Calculations on CuNiPt10 [P2/m, #10] with PBEsol (remark: another spin order may be lower) yield a net moment per formula unit of 1.28 μB.
With r2SCAN, we obtain for Hf2KO12P3 [R-3c, #167] a net moment per formula unit of 0.00 μB.
Calculations on neodymium oxysulfide [P-3m1, #164] with HSE06 (remark: other calculations of this phase find no net moment) yield a net moment per formula unit of 6.0 μB.
With r2SCAN, we obtain for Cu2Pb4S2Se3 [C2/m, #12] a net moment per formula unit of 0.00 μB.
Calculations on Ti4Cd2C3 [P-3m1] with r2SCAN yield a net moment per formula unit of 0.00 μB.
With r2SCAN, we obtain for Ti2NbC3 [P-3m1] a net moment per formula unit of 0.00 μB.
With PBEsol+SOC, we obtain for CoRu7 [R-3m, #166] (remark: another spin order may be lower) a net moment per formula unit of 1.65 μB.
Calculations on Bi2Co2LaO7 [Cmc2_1, #36] with PBE+U (remark: another spin order may be lower) yield a net moment per formula unit of 5.00 μB.
With PBEsol, we obtain for GeN2Sr [P2_12_12_1, #19] a net moment per formula unit of 0.00 μB.
Calculations on Ge5Sn3 [P2_1/m, #11] with r2SCAN yield a net moment per formula unit of 0.00 μB.
Calculations on L21 Co2MnSb with PBE yield a net moment per formula unit of 6.02 μB.
Calculations on NdSm [P6_3/mmc, #194] with PBEsol (remark: another spin order may be lower) yield a net moment per formula unit of 10.58 μB.
Calculations on TiCoNiAg [P4mm] with PBE yield a net moment per formula unit of 0.15 μB.
With optB88-vdW, we obtain for Co3Pd [C2/m, #12] (remark: another spin order may be lower) a net moment per formula unit of 5.35 μB.
Calculations on As2VY [P4/mmm, #123] with PBEsol yield a net moment per formula unit of 0.00 μB.
Calculations on GdO8Rb3V2 [P-3m1, #164] with r2SCAN yield a net moment per formula unit of 7.0 μB.
Calculations on CoBrCl [I212121] with r2SCAN+U+rVV10 yield a net moment per formula unit of 0.00 μB.
Calculations on AsBa2LaO6 [Fm-3m, #225] with PBEsol yield a net moment per formula unit of 0.00 μB.
With r2SCAN, we obtain for CrO6Ta2 [P4_2/mnm, #136] a net moment per formula unit of 0.00 μB.
With r2SCAN, we obtain for NpPd7 [Fm-3m] a net moment per formula unit of 0.00 μB.
With r2SCAN, we obtain for G-phase Ge7Ni16Ti6 a net moment per formula unit of 0.00 μB.
With r2SCAN, we obtain for Bi6NaZn [R3m, #160] a net moment per formula unit of 0.00 μB.
Calculations on Heusler Co2ScSn with PBEsol (remark: other calculations of this phase find no net moment) yield a net moment per formula unit of 1.03 μB.
Calculations on B4NiV4 [C2/m, #12] with r2SCAN yield a net moment per formula unit of 0.00 μB.
Calculations on SnTe2Ti6 [P-62m, #189] with SCAN (remark: another spin order may be lower) yield a net moment per formula unit of 1.75 μB.
With r2SCAN+U, we obtain for Mg2VO3 [I4/mmm] a net moment per formula unit of 0.00 μB.
With r2SCAN+rVV10, we obtain for MgSb4Sn2Zn [I-4, #82] a net moment per formula unit of 0.00 μB.
Calculations on ZrVO3(PO4) [Pca21] with r2SCAN yield a net moment per formula unit of 0.00 μB.
With r2SCAN, we obtain for IrMnNiSn [Pmmm, #47] (remark: another spin order may be lower) a net moment per formula unit of 4.51 μB.
With r2SCAN, we obtain for Ti4BN2 [C2/m] a net moment per formula unit of 0.00 μB.
With PBE+U, we obtain for Cr2O7Sb2 [Fd-3m, #227] (remark: another spin order may be lower) a net moment per formula unit of 8.00 μB.
With r2SCAN, we obtain for BiO6Sr2Ta [C2/m, #12] a net moment per formula unit of 0.00 μB.